| Compound | Space group | Method | Remark | Result |
|---|---|---|---|---|
| TiAl3 | P4/mmm | MACE-MPA-0 (machine-learned potential) | - | unit cell volume 65.12 Å³; number of atoms in the cell 4 |
| CuS2Br6 | P-1, No. 2 | rev-vdW-DF2 | - | conventional cell volume 244.1 Å³; number of formula units Z 1; volume per atom 27.12 Å³ |
| KNa5Ba3O6 | P2_1/m, No. 11 | r2SCAN+rVV10 | - | unit cell volume (Z = 2) 519.3 Å³ |
| CaSnSiS4 | Pnma, No. 62 | r2SCAN+rVV10 | - | conventional cell volume 699.2 Å³; number of atoms in the cell 28 |
| Zn2GaAl | C2/m | HSE06 | doubtful: it relaxed to a cell whose proportions differ from the given one's by over 8% | conventional cell volume (8 atoms) 129.4 Å³; volume per atom 16.18 Å³ |
| Ta3TiC4 | Cmmm, No. 65 | MACE-MPA-0 (machine-learned potential) | - | conventional cell volume 174.6 Å³; number of atoms in the cell 16 |
| Fe2(C2O4)(HPO4)2·2H2O | P-1 | r2SCAN+rVV10 | - | unit cell volume 263.4 Å³; number of atoms in the cell 26 |
| GaInSbAs | P1 | PBEsol | - | conventional cell volume 113.6 Å³; number of atoms in the cell 4 |
| BiSb3Te6 | R3m, No. 160 | r2SCAN+rVV10 | - | unit cell volume (hexagonal axes, 30 atoms) 1007 Å³; volume per atom 33.56 Å³ |
| LuFe2 | P6_3/mmc, No. 194 | r²SCAN | - | unit cell volume 189.2 Å³; number of formula units Z 4 |
| Hf3Si2 | P4/mbm, No. 127 | HSE06 | - | unit cell volume 180.6 Å³; number of formula units Z 2 |
| SrCa3Pt | Pm-3m, No. 221 | r²SCAN | - | volume of the unit cell (Z = 1) 186.8 Å³; volume per atom 37.36 Å³ |
| CeAuGe | P6_3mc, No. 186 | PBEsol | - | cell volume 130.5 Å³; number of atoms in the cell 6 |
| Na9Ag3BiNb3O16 | R3m, No. 160 | r2SCANh | - | volume of the unit cell (hexagonal axes, Z = 3) 1220 Å³ |
| PrZnGa | P63/mmc | r²SCAN | - | unit cell volume 134.6 Å³; number of formula units Z 2 |
| VZn3 | P6_3/mmc, No. 194 | r²SCAN | - | volume of the conventional unit cell (8 atoms) 110.1 Å³ |